Calculated properties

According to HSE06, substitutional Ge on the Y site in Y$_{2}$O$_{3}$ glass (remark: this method failed its lab check; a learned potential made the glass) has a standard deviation over sites of the +1/0 transition level above the valence band edge of 0.27 eV, a standard deviation over sites of the 0/-1 transition level above the valence band edge of 0.39 eV and a standard deviation over sites of the +1/-1 transition level above the valence band edge of 0.22 eV.
According to HSE06, Ti on Zr's site in amorphous ZrSiO4 (remark: this method failed its lab check; a learned potential made the glass) has a standard deviation over sites of the +1/0 transition level above the valence band edge of 0.24 eV and a standard deviation over sites of the 0/-1 transition level above the valence band edge of 0.34 eV.
At the HSE06 level, interstitial H in Zr$_{2}$Al$_{2}$O$_{7}$ glass (remark: this method failed its lab check; a learned potential made the glass) shows a standard deviation over sites of the +1/-1 transition level above the valence band edge of 0.14 eV.
At the HSE06 level, substitutional F on the O site in Hf$_{2}$Si$_{2}$N$_{2}$O$_{5}$ glass (remark: this method failed its lab check in oxides; a learned potential made the glass; the carrier often lies away from the defect) shows a standard deviation over sites of the +1/0 transition level above the valence band edge of 0.27 eV.
According to HSE06, substitutional Ni on the Si site in Si$_{4}$N$_{2}$O$_{5}$ glass (remark: this method failed its lab check in oxides; a learned potential made the glass; HSE06 spreads holes too much in silica; the carrier often lies away from the defect) has a standard deviation over sites of the +1/0 transition level above the valence band edge of 0.38 eV.
According to HSE06, interstitial Pt in amorphous TiO2 (remark: this method failed its lab check; a learned potential made the glass) has a standard deviation over sites of the +3/+2 transition level above the valence band edge of 0.19 eV, a standard deviation over sites of the +2/+1 transition level above the valence band edge of 0.35 eV, a standard deviation over sites of the +1/0 transition level above the valence band edge of 0.21 eV and a standard deviation over sites of the +2/0 transition level above the valence band edge of 0.21 eV.
At the HSE06 level, interstitial Cl in amorphous SnO2 (remark: this method failed its lab check; a learned potential made the glass) shows a standard deviation over sites of the 0/-1 transition level above the valence band edge of 0.29 eV and a standard deviation over sites of the +1/-1 transition level above the valence band edge of 0.27 eV.
At the HSE06 level, interstitial C in amorphous Ta2O5 (remark: this method failed its lab check; a learned potential made the glass) shows a standard deviation over sites of the +4/+3 transition level above the valence band edge of 0.28 eV, a standard deviation over sites of the +3/+2 transition level above the valence band edge of 0.39 eV, a standard deviation over sites of the +2/+1 transition level above the valence band edge of 0.33 eV, a standard deviation over sites of the -1/-2 transition level above the valence band edge of 0.30 eV, a standard deviation over sites of the -2/-3 transition level above the valence band edge of 0.41 eV and a standard deviation over sites of the -3/-4 transition level above the valence band edge of 0.55 eV.
According to HSE06, interstitial Li in GeO$_{2}$ glass (remark: this method failed its lab check; a learned potential made the glass) has a standard deviation over sites of the +1/0 transition level above the valence band edge of 0.29 eV.
At the HSE06 level, Cd on Si's site in amorphous SiO2 (remark: this method failed its lab check; a learned potential made the glass; HSE06 spreads holes too much in silica) shows a standard deviation over sites of the 0/-1 transition level above the valence band edge of 0.31 eV and a standard deviation over sites of the -1/-2 transition level above the valence band edge of 0.33 eV.
At the HSE06 level, V on La's site in amorphous La2O3 (remark: this method failed its lab check; a learned potential made the glass) shows a standard deviation over sites of the +2/+1 transition level above the valence band edge of 0.10 eV, a standard deviation over sites of the +1/0 transition level above the valence band edge of 0.17 eV and a standard deviation over sites of the 0/-1 transition level above the valence band edge of 0.30 eV.